Computed values

formula  symmetry  case  theory  remark  result
cubic calcium fluoride  -  oxygen replacing fluorine  HSE06  -  zero-phonon line energy E_ZPL for capture of an electron by the defect with charge 0 5.22 eV; relaxation energy E_rel (electron capture, initial charge 0) 2.00 eV; ⟨ħω⟩ (e⁻ capture, initial q = 0) 42 meV; lower bound on the HR factor for electron capture at charge 0 47.5; classical barrier for nonradiative electron capture in the 0 charge state 1.30 eV; peak emission energy E_em for electron capture at charge 0 (if radiative) 3.22 eV
hexagonal Er5Ge3C  P63/mcm, hexagonal  -  r²SCAN  -  closest Er–C contact distance 2.44 Å; closest Er–Ge contact distance 2.97 Å
orthorhombic SrHf2F11 (strontium hafnium fluoride)  Ibam, orthorhombic  -  r²SCAN  -  plasma frequency 0.45 eV; rms band velocity at the Fermi level 0.38 ×10⁵ m/s; ρ_0λ product 102 ×10⁻¹⁶ Ω m²; ħω_p,min 0.33 eV; Drude plasma energy (maximum over directions) 0.58 eV; resistivity–mean free path product along the best axis 70.5 ×10⁻¹⁶ Ω m²
triclinic C14H9Cl2NO5  P-1, triclinic  -  r2SCAN+rVV10  -  V/N 11.0 Å³ per atom
LaZnSi  Pmmm  -  r²SCAN  -  ΔE_f -0.70 eV per atom
orthorhombic Ba-Ni-Bi compound Ba6NiBi2  Amm2, orthorhombic  (011) facet  r²SCAN  -  surface energy 0.31 J/m2
monoclinic Fe-Sn compound Fe3Sn4  C2/m, monoclinic  -  r²SCAN  -  smallest iron–iron separation d_min 2.57 Å; closest Fe–Sn contact distance 2.62 Å
amorphous Y0.8Sc0.2O1.09N0.27 on GaN  -  -  r2SCAN with hybrid band edges  a learned potential made the glass  hole tunneling barrier -0.695 eV